Within r2SCAN, Sn2ZnTm (space group P4/nmm, #129) is found to have a cell volume V of 180.2 Å³ and a number of atoms in the cell of 8.
Within PBEsol, Al2PSb (space group R3m) is found to have a cell volume V (hexagonal axes) of 589.4 Å³ and a number of atoms in the cell of 24.
Within MACE-MPA-0 (machine-learned potential), In2SeBr4 (space group I4/mmm, #139) is found to have a cell volume of 517.7 Å³ and a number of atoms in the cell of 14.
Mg2RhIn (space group Cmcm) was studied in SevenNet-0 (machine-learned potential), where its cell volume (16 atoms) equals 290.8 Å³ and its volume per atom equals 18.18 Å³.
Within SCAN+rVV10, SrNiMnZn (space group R3m) is found to have a conventional cell volume (hexagonal axes) of 252.6 Å³ and a number of formula units Z of 3.
Within PBE, Os9Cu (space group P-6m2) is found to have a cell volume V (10 atoms) of 141.5 Å³.
Within PBEsol, AlGa2In2Sb5 (space group R3m, #160) is found to have a volume of the conventional unit cell (hexagonal axes) of 932.6 Å³ and a number of atoms in the cell of 30.
Within PBE+D3, hexagonal La2O2S is found to have a volume of the unit cell of 97.35 Å³ and a number of formula units Z of 1.
Within Buckingham (force field), brookite TiO2 is found to have a unit cell volume of 253.6 Å³ and a number of atoms in the cell of 24.
MgTe (space group Fm-3m) was studied in MS1, where its cell volume V (Z = 4) equals 210.6 Å³.
Within B1WC, SnMgCs2Te4 (space group I-42m, #121) is found to have a unit cell volume of 603.0 Å³ and a number of atoms in the cell of 16.
CrPSe4 (space group C2/m, #12) was studied in rev-vdW-DF2, where its unit-cell volume equals 253.6 Å³ and its number of formula units Z equals 2.
CaBi2SiO6 (space group Pnma) was studied in r2SCAN, where its unit cell volume equals 601.2 Å³ and its number of formula units Z equals 4.
RhCsRb2F6 (space group Fm-3m, #225) was studied in PBEsol, where its conventional cell volume equals 817.3 Å³, its number of formula units Z equals 4 and its volume per atom equals 20.43 Å³.
Within PET-OMat-S+D3(BJ) (machine-learned potential), Ga5InAs6 (space group P3m1, #156) is found to have a unit cell volume (12 atoms) of 286.4 Å³.
NbTi9 (space group P-6m2, #187) was studied in GFN1-xTB (tight binding), where its unit cell volume equals 171.7 Å³, its number of formula units Z equals 1 and its volume per atom equals 17.17 Å³.
Co12Mg2P7 (space group P-6, #174) was studied in r2SCAN, where its conventional cell volume (21 atoms) equals 235.8 Å³.
Within LDA, TiHfGe2 (space group Cmmm, #65) is found to have a unit-cell volume of 131.3 Å³, a number of formula units Z of 2 and a volume per atom of 16.41 Å³.
Within PET-OMat-S (machine-learned potential), TaCsS3 (space group P63mc, #186) is found to have a unit cell volume of 300.7 Å³, a number of formula units Z of 2 and a volume per atom of 30.07 Å³.
BiTeI (space group P3m1, #156) was studied in r²SCAN+rVV10, where its volume of the unit cell (Z = 1) equals 115.3 Å³.
Within r2SCAN, Zr2Pd2InSb (space group I-42d) is found to have a conventional cell volume of 514.6 Å³ and a number of atoms in the cell of 24.
Within r2SCAN, Ta3Be12C10 (space group P4/mmm) is found to have a unit-cell volume of 197.5 Å³ and a number of atoms in the cell of 25.
Within LAK, WVAl (space group P3m1, #156) is found to have a cell volume V (Z = 1) of 44.91 Å³ and a volume per atom of 14.97 Å³.
Within HSE06, KLiMnCl6 (space group P312) is found to have a unit cell volume of 242.0 Å³ and a number of formula units Z of 1.
Within r²SCAN+rVV10, MoWNbTe6 (space group Cm, #8) is found to have a conventional cell volume (Z = 2) of 466.2 Å³.
PuGaK2Br6 (space group P21/c, #14) was studied in r²SCAN+U, where its unit cell volume (Z = 2) equals 708.6 Å³.
Zn15Th2Li2 (space group R-3m, #166) was studied in r2SCAN, where its cell volume (hexagonal axes) equals 913.7 Å³ and its number of atoms in the cell equals 57.
Within HSE12s, Ir2MnMg (space group R-3m, #166) is found to have a volume of the unit cell (hexagonal axes) of 173.4 Å³ and a number of atoms in the cell of 12.
Within HSE06, Ga2Ag2SeSTe2 (space group C2, #5) is found to have a unit-cell volume of 431.6 Å³, a number of formula units Z of 2 and a volume per atom of 26.97 Å³.
Sn4TeSe3 (space group Pm-3m, #221) was studied in HISS, where its volume of the conventional unit cell equals 226.5 Å³ and its number of formula units Z equals 1.
InCu2Sr (space group R-3m, #166) was studied in r2SCAN, where its unit cell volume (hexagonal axes, 12 atoms) equals 277.9 Å³ and its volume per atom equals 23.16 Å³.
chalcopyrite AlCuS2 was studied in PET-OMat-S (machine-learned potential), where its cell volume V (Z = 4) equals 299.3 Å³.